First-principles data

Within HSE06, KLi2Sb3S6 [C2/m] is found to have a computed E_gap of 1.14 eV.
Ga1 In3 Pd1 Sr1 [No. 8] (-1% strain applied along the [010] axis) was studied in HSE06, where its computed E_gap equals 0.00 eV.
Sc4Te5S [C2/m] was studied in HSE06, where its computed E_gap equals 0.00 eV.
Within HSE06, Ir3 Ru3 V2 [No. 166] (1/1 superlattice) is found to have a computed E_gap of 0.00 eV.
Within B3LYP, O1 Sr2 Te1 [No. 129] (pressurized to 6 GPa) is found to have a computed E_gap of 3.11 eV.
pyrochlore Gd₂Ge₂O₇ was studied in HSE06, where its computed E_gap equals 4.75 eV.
Cl4 Co1 F2 Sn1 [No. 2] was studied in HSE06, where its computed E_gap equals 3.23 eV.
Within r2SCAN, Ge2 Ta1 W2 Zr1 [No. 99] (in the ZrTaV₂Ge₂ lattice) is found to have a computed E_gap of 0.00 eV.
Within LDA, C₂₂H₂₄S₂ [No. 2] (pressurized to 1.5 GPa) is found to have a computed E_gap of 2.54 eV.
Ca3 Cr2 O7 [No. 139] was studied in PBEsol+DMFT (remark: not the ground state), where its computed E_gap equals 0.00 eV.
Within r2SCAN, Ca1 I1 Mn1 N1 [No. 59] is found to have a computed E_gap of 0.99 eV.
Cu2CdSnTe4 [I-42m] was studied in HSE06+D3, where its computed E_gap equals 0.86 eV.